{"formula": "Mg2(SeO3)F2", "sg": "Pnma", "xc": "DFT-r2SCAN", "mean Bader charge on magnesium atoms [e]": 1.79, "mean Bader charge on selenium atoms [e]": 2.12, "mean Bader charge on oxygen atoms [e]": -1.29, "mean Bader charge on fluorine atoms [e]": -0.91}
{"formula": "Mg6ScY", "sg": "P4/mmm", "xc": "DFT-r2SCAN", "mean Bader charge on yttrium atoms [e]": 0.95, "mean Bader charge on scandium atoms [e]": 0.86, "mean Bader charge on magnesium atoms [e]": -0.30}
{"formula": "KCe2Br6", "sg": "C2/m", "xc": "r²SCAN+U", "mean Bader charge on potassium atoms [e]": 0.87, "mean Bader charge on cerium atoms [e]": 1.82, "mean Bader charge on bromine atoms [e]": -0.75}
{"formula": "VSr3O6", "sg": "Cmc21", "xc": "DFT-r2SCAN", "mean Bader charge on strontium atoms [e]": 1.62, "mean Bader charge on vanadium atoms [e]": 2.22, "mean Bader charge on oxygen atoms [e]": -1.18}
{"formula": "MgPt3S6O24", "sg": "R3", "xc": "DFT-r2SCAN", "mean Bader charge on magnesium atoms [e]": 1.81, "mean Bader charge on platinum atoms [e]": 1.63, "mean Bader charge on sulfur atoms [e]": 4.06, "mean Bader charge on oxygen atoms [e]": -1.29}
{"formula": "ZnAu3Sr2Ge4", "sg": "P-4m2", "xc": "DFT-r2SCAN", "mean Bader charge on strontium atoms [e]": 1.44, "mean Bader charge on gold atoms [e]": -0.93, "mean Bader charge on zinc atoms [e]": 0.21, "mean Bader charge on germanium atoms [e]": -0.07}
{"formula": "NaOCN (sodium cyanate)", "sg": "R3m", "xc": "DFT-r2SCAN", "mean Bader charge on sodium atoms [e]": 0.89, "mean Bader charge on carbon atoms [e]": 1.97, "mean Bader charge on oxygen atoms [e]": -1.33, "mean Bader charge on nitrogen atoms [e]": -1.54}
{"formula": "alpha-magnesium hydride", "xc": "DFT-r2SCAN", "mean Bader charge on magnesium atoms [e]": 1.68, "mean Bader charge on hydrogen atoms [e]": -0.84}
{"formula": "AlZn2PdIr2Zr3", "sg": "Amm2", "xc": "DFT-r2SCAN", "mean Bader charge on zirconium atoms [e]": 1.67, "mean Bader charge on iridium atoms [e]": -2.31, "mean Bader charge on palladium atoms [e]": -1.75, "mean Bader charge on zinc atoms [e]": -0.09, "mean Bader charge on aluminum atoms [e]": 1.51}
{"formula": "Ca2MgAg3Ga4", "sg": "P-4m2", "xc": "DFT-r2SCAN", "mean Bader charge on calcium atoms [e]": 1.41, "mean Bader charge on magnesium atoms [e]": 1.48, "mean Bader charge on silver atoms [e]": -0.86, "mean Bader charge on gallium atoms [e]": -0.43}
{"formula": "InAg2RhSc4", "sg": "R-3m", "xc": "DFT-r2SCAN", "mean Bader charge on scandium atoms [e]": 1.51, "mean Bader charge on rhodium atoms [e]": -2.23, "mean Bader charge on silver atoms [e]": -1.32, "mean Bader charge on indium atoms [e]": -1.17}
{"formula": "Bi2AuRh", "sg": "P-3m1", "xc": "DFT-r2SCAN", "mean Bader charge on rhodium atoms [e]": -0.49, "mean Bader charge on gold atoms [e]": -0.50, "mean Bader charge on bismuth atoms [e]": 0.50}
{"formula": "CuRbCl4", "sg": "C2/c", "xc": "r²SCAN+rVV10", "mean Bader charge on rubidium atoms [e]": 0.87, "mean Bader charge on copper atoms [e]": 1.03, "mean Bader charge on chlorine atoms [e]": -0.47}
{"formula": "UNa2Rb3F9", "sg": "P-3m1", "xc": "r²SCAN+U", "mean Bader charge on rubidium atoms [e]": 0.90, "mean Bader charge on sodium atoms [e]": 0.90, "mean Bader charge on uranium atoms [e]": 2.80, "mean Bader charge on fluorine atoms [e]": -0.81}
{"formula": "Be4Ni2Si", "sg": "P63mc", "xc": "DFT-r2SCAN", "mean Bader charge on nickel atoms [e]": -1.71, "mean Bader charge on beryllium atoms [e]": 1.52, "mean Bader charge on silicon atoms [e]": -0.52}
{"formula": "AgMg5", "sg": "R32", "xc": "DFT-r2SCAN", "mean Bader charge on magnesium atoms [e]": 1.17, "mean Bader charge on silver atoms [e]": -3.04}
{"formula": "Al4TaTi5", "sg": "P4/mmm", "xc": "DFT-r2SCAN", "mean Bader charge on titanium atoms [e]": 0.82, "mean Bader charge on tantalum atoms [e]": -0.95, "mean Bader charge on aluminum atoms [e]": -0.78}
{"formula": "InMg3Y2", "sg": "Fmmm", "xc": "DFT-r2SCAN", "mean Bader charge on yttrium atoms [e]": 1.20, "mean Bader charge on indium atoms [e]": -2.59}
{"formula": "GaFe2Si", "sg": "P4/mmm", "xc": "DFT-r2SCAN", "mean Bader charge on iron atoms [e]": -0.38, "mean Bader charge on gallium atoms [e]": 0.30, "mean Bader charge on silicon atoms [e]": 0.47}
{"formula": "BaSrPdF6", "sg": "Aea2", "xc": "DFT-r2SCAN", "mean Bader charge on barium atoms [e]": 1.73, "mean Bader charge on strontium atoms [e]": 1.74, "mean Bader charge on palladium atoms [e]": 1.14, "mean Bader charge on fluorine atoms [e]": -0.77}
{"formula": "CoSb2O4", "sg": "P42/m", "xc": "r²SCAN+U", "mean Bader charge on cobalt atoms [e]": 1.42, "mean Bader charge on antimony atoms [e]": 1.89, "mean Bader charge on oxygen atoms [e]": -1.30}
{"formula": "Ca2SrBr6", "sg": "C2/m", "xc": "r²SCAN+rVV10", "mean Bader charge on strontium atoms [e]": 1.58, "mean Bader charge on calcium atoms [e]": 1.57, "mean Bader charge on bromine atoms [e]": -0.79}
{"formula": "ZnIr3Hf4", "sg": "I4/mmm", "xc": "DFT-r2SCAN", "mean Bader charge on hafnium atoms [e]": 1.70, "mean Bader charge on iridium atoms [e]": -2.15, "mean Bader charge on zinc atoms [e]": -0.36}
{"formula": "K6AlSb3", "sg": "P21/m", "xc": "r²SCAN+rVV10", "mean Bader charge on potassium atoms [e]": 0.74, "mean Bader charge on aluminum atoms [e]": 1.47, "mean Bader charge on antimony atoms [e]": -1.96}
{"formula": "Ba2(O2)F2", "sg": "C2/m", "xc": "DFT-r2SCAN", "mean Bader charge on barium atoms [e]": 1.66, "mean Bader charge on oxygen atoms [e]": -0.80, "mean Bader charge on fluorine atoms [e]": -0.86}
{"formula": "NaSbBr2Cl4", "sg": "P42/m", "xc": "r²SCAN+rVV10", "mean Bader charge on sodium atoms [e]": 0.89, "mean Bader charge on antimony atoms [e]": 2.18, "mean Bader charge on bromine atoms [e]": -0.44, "mean Bader charge on chlorine atoms [e]": -0.55}
{"formula": "K2CuF4 (potassium tetrafluorocuprate(II))", "sg": "Cmce", "xc": "r²SCAN+U", "mean Bader charge on potassium atoms [e]": 0.89, "mean Bader charge on copper atoms [e]": 1.41, "mean Bader charge on fluorine atoms [e]": -0.80}
{"formula": "FrTaCl6", "sg": "C2/c", "xc": "r²SCAN+rVV10", "mean Bader charge on francium atoms [e]": 0.91, "mean Bader charge on tantalum atoms [e]": 2.62, "mean Bader charge on chlorine atoms [e]": -0.59}
{"formula": "AgRb2CsF6", "sg": "P21/c", "xc": "DFT-r2SCAN", "mean Bader charge on cesium atoms [e]": 0.93, "mean Bader charge on rubidium atoms [e]": 0.91, "mean Bader charge on silver atoms [e]": 1.56, "mean Bader charge on fluorine atoms [e]": -0.72}
{"formula": "InSrGe", "sg": "Pnma", "xc": "DFT-r2SCAN", "mean Bader charge on strontium atoms [e]": 1.34, "mean Bader charge on indium atoms [e]": -0.15, "mean Bader charge on germanium atoms [e]": -1.20}
{"formula": "PdTi3O", "sg": "Pm-3m", "xc": "DFT-r2SCAN", "mean Bader charge on titanium atoms [e]": 1.28, "mean Bader charge on palladium atoms [e]": -2.25, "mean Bader charge on oxygen atoms [e]": -1.57}
{"formula": "GdY3Ni4", "sg": "Pm", "xc": "DFT-r2SCAN", "mean Bader charge on gadolinium atoms [e]": 1.26, "mean Bader charge on yttrium atoms [e]": 1.49, "mean Bader charge on nickel atoms [e]": -1.44}